First-principles data

formula  space group  theory  result
Sc3Cu3Sb4  I-43d, No. 220  r2SCAN  calculated least direct gap 0.41 eV; calculated band gap with spin-orbit coupling 0.28 eV
Ba2HfSe2S2  I4/mmm, No. 139  HSE06  calculated least direct gap 1.40 eV; calculated band gap with spin-orbit coupling 1.27 eV; calculated least direct gap with spin-orbit coupling 1.27 eV
YVCo2Sb2  Pmn21, No. 31  HSE06  calculated least direct gap 1.34 eV; calculated band gap with spin-orbit coupling 1.26 eV; calculated least direct gap with spin-orbit coupling 1.31 eV
Li2CrUSe4  P2/m, No. 10  HSE06  calculated least direct gap 0.36 eV